## AlB₄Sb₃As₂ (R3m), +0.75% uniaxial strain parallel to [112̄0]
DFT (r2SCAN) results
remark: doubtful: the cells may differ in a second way, such as a distortion that only some of them made, so their differences needn't come from the stated change
electronic DOS in a window of about ±0.2 eV centered on the Fermi energy: 0.228 states/eV per atom

## Cu₂CdSnSeTe₃ (Cm), under uniaxial strain of +3% in the [010] direction, other dimensions fixed
AM05 results
electronic DOS in a window of about ±0.2 eV centered on the Fermi energy: 0.054 states/eV per atom

## La₄SbP₂S (P2/m)
DFT (r2SCAN) results
electronic DOS in a window of about ±0.2 eV centered on the Fermi energy: 0.299 states/eV per atom
Voigt–Reuss–Hill shear modulus: 42.17 GPa
Young's modulus (Voigt–Reuss–Hill average): 105.6 GPa
Poisson's ratio νH in the Hill approximation: 0.252
longitudinal sound velocity vl (polycrystalline): 4.812 km/s
transverse acoustic velocity vT in polycrystalline form: 2.772 km/s

## ordered Si₀.₅Sn₀.₅ (P3m1), +1.2% (101̄0) biaxial strain
OFR2 results
electronic DOS in a window of about ±0.2 eV centered on the Fermi energy: 0.180 states/eV per atom

## BaSrPtSi (R3m)
hybrid DFT (HSE06) results
electronic DOS in a window of about ±0.2 eV centered on the Fermi energy: 0.614 states/eV per atom
average band velocity magnitude at EF: 2.963 10⁵ m/s

## AgPd2Zn (Fm-3m), on the lattice of MgPd2Zn
optB88-vdW results
electronic DOS in a window of about ±0.2 eV centered on the Fermi energy: 0.212 states/eV per atom
average band velocity magnitude at EF: 8.761 10⁵ m/s

## Cu₂NiSn (P4/nmm)
DFT (r2SCAN) results
electronic DOS in a window of about ±0.2 eV centered on the Fermi energy: 0.430 states/eV per atom
Voigt–Reuss–Hill shear modulus: 41.63 GPa
Young's modulus (Voigt–Reuss–Hill average): 114.0 GPa
c11: 199.4 GPa
c12: 96.30 GPa
c13: 137.8 GPa

## La₂Ag₂O₅ (100) (C2/m), 12.3 Å thick film
r²SCAN+D3(BJ) results
electronic DOS in a window of about ±0.2 eV centered on the Fermi energy: 0.274 states/eV per atom

## YV₂Ga₂ (I4/mmm), at 10 GPa
hybrid DFT (HSE06) results
electronic DOS in a window of about ±0.2 eV centered on the Fermi energy: 0.661 states/eV per atom

## HfNbBN (R3m)
GAM results
electronic DOS in a window of about ±0.2 eV centered on the Fermi energy: 0.368 states/eV per atom
average band velocity magnitude at EF: 5.573 10⁵ m/s

## Ir₂O₂F₃, thin (001)-oriented layer, thickness t ≈ 11 Å (ordered-cell indices)
DFT (r2SCAN) results
remark: doubtful: the cells may be in different spin or electronic states, so their differences needn't come from the stated change
electronic DOS in a window of about ±0.2 eV centered on the Fermi energy: 0.586 states/eV per atom

## B19 TiPt (Pmma), +4.5% uniaxial strain parallel to [010]
SG4 results
electronic DOS in a window of about ±0.2 eV centered on the Fermi energy: 1.203 states/eV per atom
average band velocity magnitude at EF: 2.697 10⁵ m/s
strain energy per atom: 27.63 meV atom⁻¹
uniaxial stress σ (positive in tension): 11.55 GPa

## L12 TiPd₃, +2.4% (111) biaxial strain
optB88-vdW results
remark: doubtful: the average over energy may be far from the value at the Fermi level itself, and can even change the other way
electronic DOS in a window of about ±0.2 eV centered on the Fermi energy: 0.688 states/eV per atom
average band velocity magnitude at EF: 1.994 10⁵ m/s

## Sb₂Al₃PAs₄ (Imm2)
WC results
electronic DOS in a window of about ±0.2 eV centered on the Fermi energy: 0.348 states/eV per atom

## Ti₂FeCoSb₂ (R3m)
DFT (LDA) results
electronic DOS in a window of about ±0.2 eV centered on the Fermi energy: 1.084 states/eV per atom
spin polarisation in the vicinity of the Fermi level: -44.47 %
largest local magnetic moment (spin contribution): 0.723 μB

## CdZrIrNi (F4̄3m)
BLYP+SOC results
electronic DOS in a window of about ±0.2 eV centered on the Fermi energy: 0.665 states/eV per atom